Cu₁₀Al₃ (#176)
functional: r²SCAN
resistivity times mean free path along worst axis: 11.9 ×10⁻¹⁶ Ω m²

TiW₃ (#71)
functional: r²SCAN
resistivity times mean free path along worst axis: 11.7 ×10⁻¹⁶ Ω m²

Ni₂Al₅ (#194)
functional: r²SCAN
resistivity times mean free path along worst axis: 17.2 ×10⁻¹⁶ Ω m²

Mg₃CoRh₂Sn₃ (#189)
functional: r²SCAN
resistivity times mean free path along worst axis: 18.7 ×10⁻¹⁶ Ω m²
spin polarisation of current: 30 %

Nb₅Ir₇ (#25)
functional: r²SCAN
resistivity times mean free path along worst axis: 21.9 ×10⁻¹⁶ Ω m²

CoPdSb₄ (#10)
functional: r²SCAN
resistivity times mean free path along worst axis: 50.9 ×10⁻¹⁶ Ω m²

CaScPt₂Ga (#119)
functional: r²SCAN
resistivity times mean free path along worst axis: 17.5 ×10⁻¹⁶ Ω m²

HfRhIrSn (#119)
functional: r²SCAN
resistivity times mean free path along worst axis: 78.1 ×10⁻¹⁶ Ω m²

Mg₃In₁₃ (#123)
functional: r²SCAN
resistivity times mean free path along worst axis: 13.2 ×10⁻¹⁶ Ω m²

YFePdSi2 (I-4m2)
functional: r²SCAN
resistivity times mean free path along worst axis: 19.5 ×10⁻¹⁶ Ω m²

Mg2Pd2Si3 (C2/m)
functional: r²SCAN
resistivity times mean free path along worst axis: 15.1 ×10⁻¹⁶ Ω m²

Ni₂PdTe₆ (#162)
functional: r2SCAN+rVV10
resistivity times mean free path along worst axis: 17.5 ×10⁻¹⁶ Ω m²

Sr2Au4In5 (Immm)
functional: r²SCAN
resistivity times mean free path along worst axis: 18.0 ×10⁻¹⁶ Ω m²

La₄RhPS₂ (#10)
functional: r2SCAN+rVV10
resistivity times mean free path along worst axis: 51.6 ×10⁻¹⁶ Ω m²

Ag₂InBi₂ (#11)
functional: r2SCAN+rVV10
resistivity times mean free path along worst axis: 19.9 ×10⁻¹⁶ Ω m²

BaSrGa₄ (#191)
functional: r²SCAN
resistivity times mean free path along worst axis: 65.7 ×10⁻¹⁶ Ω m²

Ta₆VW₅ (#71)
functional: r²SCAN
resistivity times mean free path along worst axis: 10.6 ×10⁻¹⁶ Ω m²

SrLaMnO4 (Cmcm)
functional: r2SCAN+U
resistivity times mean free path along worst axis: 474 ×10⁻¹⁶ Ω m²
spin polarisation of current: 100 %

MgCu₄Zn₈ (#87)
functional: r²SCAN
resistivity times mean free path along worst axis: 10.1 ×10⁻¹⁶ Ω m²

Pd₅B₂ (#15)
functional: r²SCAN
resistivity times mean free path along worst axis: 18.9 ×10⁻¹⁶ Ω m²

Zr₂Nb (#12)
functional: r²SCAN
resistivity times mean free path along worst axis: 13.0 ×10⁻¹⁶ Ω m²

Rh₃Cu (#12)
functional: r²SCAN
resistivity times mean free path along worst axis: 17.2 ×10⁻¹⁶ Ω m²

MgIn₄ (#123)
functional: r²SCAN
resistivity times mean free path along worst axis: 12.4 ×10⁻¹⁶ Ω m²

YbCdPb (P-62m)
functional: r²SCAN
resistivity times mean free path along worst axis: 54.7 ×10⁻¹⁶ Ω m²